DFT results

We ran r²SCAN on the (31-4) facet of Ce5C6Br3 (C2/m) (terminated by 2 Ce, with CeC6Br3 beneath) and found that its surface energy γ is 0.55 J/m^2. When the (10-12) surface of 2H-WS2 (P63/mmc) is calculated with r2SCAN+rVV10, the surface energy γ is 1.43 J/m^2. When the (10-11) facet of AuCaP (P63/mmc) is calculated with GGA-PBEsol, the surface energy γ is 0.95 J/m^2. When the (001) facet of Ba2Si (Pnma) (Ba-terminated, with Si beneath) is calculated with r²SCAN, the surface energy γ is 0.45 J/m^2. When the (001) surface of Cd2Sn5O9Te2 (P1) is calculated with r2SCAN+rVV10, the surface energy γ is 0.12 J/m^2. When the (130) surface of Ag2Te3 (Fdd2) is calculated with r2SCAN+rVV10, the surface energy γ is 0.33 J/m^2. When the (010) facet of Ba2F5 (Ibam) (terminated by half a plane of F, with F and Ba beneath) is calculated with r²SCAN, the surface energy γ is 0.47 J/m^2. We ran r²SCAN on the (001) facet of La2GeS (I41/amd) and found that its surface energy γ is 0.64 J/m^2. When the (101) facet of ThS2 (P4/nmm) is calculated with r2SCAN+rVV10, the surface energy γ is 0.71 J/m^2. We ran r²SCAN on the (210) facet of NaCl-type NaH (terminated by half a plane of NaH, with NaH beneath) and found that its surface energy γ is 0.41 J/m^2. When the (11-20) facet of SnVO2 (R-3m) (d_slab = 4.6 Å) is calculated with CHGNet 0.3.0 (machine-learned potential), the surface energy γ is 0.72 J/m^2. When the (0001) surface of TmV17B36 (P6/mmm) is calculated with r²SCAN, the surface energy γ is 2.64 J/m^2. When the (10-10) facet of CoRhLa6 (R-3) (d_slab = 9.7 Å) is calculated with GGA-PBEsol, the surface energy γ is 0.73 J/m^2. We ran r²SCAN on the (010) surface of CsZr4Si4Te4 (Cmmm) and found that its surface energy γ is 0.22 J/m^2. We ran r2SCAN+D3(BJ)-ATM on the (100) facet of TiRb2Cl4Br2 (I4/mmm) (d_slab = 3.6 Å) and found that its surface energy γ is 0.19 J/m^2. We ran r²SCAN on the (0001) facet of Ir2B3 (P63/mmc) (terminated by half a plane of B, with Ir beneath) and found that its surface energy γ is 2.29 J/m^2.